Simulation summary

Tb₅Dy₃N₈ (R-3m, No. 166) by r²SCAN => energy offset between the first and second valence bands 0.00 eV
Ca₄BiO(PO₄)₃ (P2₁/m, No. 11) by r²SCAN => energy offset between the first and second valence bands 0.00 eV
Ca₂PbHfO₆ (P2₁/c, No. 14) by r²SCAN => energy offset between the first and second valence bands 0.00 eV
Na₂Er₂B₂TeO₁₀ (P2₁/c, No. 14) by r²SCAN => energy offset between the first and second valence bands 0.00 eV
CsB₃H₈ (Cmcm, No. 63) by r²SCAN => energy offset between the first and second valence bands 0.00 eV
Bi₃Ga₅O₁₂ (Ia-3d, No. 230) by r²SCAN => energy offset between the first and second valence bands 0.00 eV
ordered RaTe₀.₅Se₀.₅ (R-3m, No. 166) by r2SCAN+rVV10 => energy offset between the first and second valence bands 0.00 eV
Na₃InSb₂ (P2₁/c, No. 14) by r2SCAN+rVV10 => energy offset between the first and second valence bands 0.00 eV
C30H8F10N4 (P-1) by r2SCAN+rVV10 => energy offset between the first and second valence bands 0.35 eV
Na2BiScO4 (P2/m) by r²SCAN => energy offset between the first and second valence bands 1.65 eV
Cs3AsTe3 (C2/m) by r2SCAN+rVV10 => energy offset between the first and second valence bands 0.20 eV
C₈H₇N₃O₃ (Cc, No. 9) by r2SCAN+rVV10 => energy offset between the first and second valence bands 0.09 eV